DFT results

At the r2SCANh level, Ti7La4Pb4O24 (I4/mmm, no. 139) shows an electronic permittivity of 5.31, a lowest optical vibration at Γ of 24 cm⁻¹ and a highest vibration at Γ, with the longitudinal shift of 907 cm⁻¹.